DFT results

Formula  Symmetry  Functional  Result
molybdenum tungsten sulfide (MoW3S12)  P4  r2SCAN+D3(BJ)  cell volume 381.1 Å³; number of formula units Z 1
KNbS2  P63/mmc  r2SCAN+rVV10  cell volume (8 atoms) 159.3 Å³
Rb2SnClBr5  I4mm  optB88-vdW  cell volume (Z = 2) 593.8 Å³
Mg2Hf2AsP3  Pm  r2SCAN  cell volume 153.4 Å³; number of formula units Z 1